{"compound": "ReIr3", "space_group": "No. 194", "method": "DFT (r2SCAN)", "conventional cell volume (Z = 2) [Å³]": 114.0}
{"compound": "GaC2H6TeBr", "space_group": "No. 1", "method": "r2SCAN+rVV10", "conventional cell volume (Z = 1) [Å³]": 163.2}
{"compound": "Na2CaGe", "space_group": "No. 225", "method": "vdW-DF-C09", "conventional cell volume [Å³]": 379.4, "number of atoms in the cell": 16}
{"compound": "V4N2PAs", "space_group": "No. 187", "method": "DFT (PBEsol)", "conventional cell volume (8 atoms) [Å³]": 88.13, "volume per atom [Å³]": 11.02}
{"compound": "Al2CoCu", "space_group": "No. 123", "method": "DFT (PBEsol)", "conventional cell volume (Z = 1) [Å³]": 48.55}
{"compound": "Pd4Cu3In2", "space_group": "C2/m", "method": "PET-MAD-S 1.6 (machine-learned potential)", "conventional cell volume [Å³]": 268.1, "number of formula units Z": 2, "volume per atom [Å³]": 14.90}
{"compound": "MgCdHgS3", "space_group": "No. 20", "method": "DFT (PBEsol)", "conventional cell volume [Å³]": 581.3, "number of formula units Z": 4}
{"compound": "cubic Laves phase lanthanum dialuminide", "method": "vdW-DF", "conventional cell volume (Z = 8) [Å³]": 568.4}